Calculated properties

1. AgNbS3 (P-1): r²SCAN+rVV10 field gradient Vzz (Ag) 6.71 ×10²¹ V/m², field gradient's asymmetry (Ag) 0.74, field gradient Vzz (Nb) 6.43 ×10²¹ V/m², field gradient's asymmetry (Nb) 0.76, quadrupole coupling size (Nb) 49.8 MHz, highest NQR line (Nb) 7.89 MHz
2. La₄SbSeS₂ (P2/m): r²SCAN+rVV10 field gradient Vzz (Sb) 0.44 ×10²¹ V/m², field gradient's asymmetry (Sb) 0.50, quadrupole coupling size (Sb) 5.79 MHz, highest NQR line (Sb) 1.66 MHz, field gradient Vzz (Se) -1.98 ×10²¹ V/m², field gradient's asymmetry (Se) 0.76
3. NaRaY(BO3)2 (R-3): r²SCAN field gradient Vzz (Na) 2.29 ×10²¹ V/m², field gradient's asymmetry (Na) 0.00, quadrupole coupling size (Na) 5.75 MHz, highest NQR line (Na) 2.87 MHz, field gradient Vzz (Ra) 23.8 ×10²¹ V/m², field gradient's asymmetry (Ra) 0.00
4. cesium rubidium thallium bromide (Cs₂RbTlBr₆) (P2₁/c): r²SCAN+rVV10 field gradient Vzz (Cs) -3.20 ×10²¹ V/m², field gradient's asymmetry (Cs) 0.47, quadrupole coupling size (Cs) 0.265 MHz, highest NQR line (Cs) 0.056 MHz, field gradient Vzz (Rb) -1.39 ×10²¹ V/m², field gradient's asymmetry (Rb) 0.84
5. intermetallic Ca₂Zn₃Ga₂ (C2/m): r²SCAN field gradient Vzz (Ca) 0.86 ×10²¹ V/m², field gradient's asymmetry (Ca) 0.09, quadrupole coupling size (Ca) 0.845 MHz, highest NQR line (Ca) 0.181 MHz, field gradient Vzz (Ga) 6.20 ×10²¹ V/m², field gradient's asymmetry (Ga) 0.98
6. TlAsTe2 (R3m): r²SCAN+rVV10 field gradient Vzz (Tl) -9.33 ×10²¹ V/m², field gradient's asymmetry (Tl) 0.00, field gradient Vzz (As) -0.47 ×10²¹ V/m², field gradient's asymmetry (As) 0.00, quadrupole coupling size (As) 3.53 MHz, highest NQR line (As) 1.77 MHz
7. ZrRh2Pt (P4/mmm): r²SCAN field gradient Vzz (Zr) 0.87 ×10²¹ V/m², field gradient's asymmetry (Zr) 0.00, quadrupole coupling size (Zr) 3.69 MHz, highest NQR line (Zr) 1.11 MHz, field gradient Vzz (Rh) -3.94 ×10²¹ V/m², field gradient's asymmetry (Rh) 0.02
8. strontium lanthanum silver sulfide (SrLaAgS₃) (Pnma): r²SCAN+rVV10 field gradient Vzz (Ag) 2.03 ×10²¹ V/m², field gradient's asymmetry (Ag) 0.96, field gradient Vzz (Sr) -1.88 ×10²¹ V/m², field gradient's asymmetry (Sr) 0.25, quadrupole coupling size (Sr) 13.9 MHz, highest NQR line (Sr) 2.30 MHz
9. Ti3Mo2Ir (Cmmm): r²SCAN field gradient Vzz (Mo) -0.65 ×10²¹ V/m², quadrupole coupling size (Mo) 0.347 MHz, highest NQR line (Mo) 0.102 MHz
10. sodium copper telluride (NaCuTe) (P4/nmm): r²SCAN field gradient Vzz (Na) 0.055 ×10²¹ V/m², field gradient's asymmetry (Na) 0.00, quadrupole coupling size (Na) 0.139 MHz, highest NQR line (Na) 0.069 MHz, field gradient Vzz (Cu) -0.40 ×10²¹ V/m², field gradient's asymmetry (Cu) 0.00
11. intermetallic ZrTa₂Nb₆ (C2/m): r²SCAN field gradient Vzz (Zr) -3.52 ×10²¹ V/m², field gradient's asymmetry (Zr) 0.72, quadrupole coupling size (Zr) 15.0 MHz, highest NQR line (Zr) 4.15 MHz, field gradient Vzz (Ta) 6.20 ×10²¹ V/m², field gradient's asymmetry (Ta) 0.43
12. strontium indium aluminum telluride (SrInAlTe₄) (P4/nbm): r²SCAN+rVV10 field gradient Vzz (Te) -29.4 ×10²¹ V/m², field gradient's asymmetry (Te) 0.57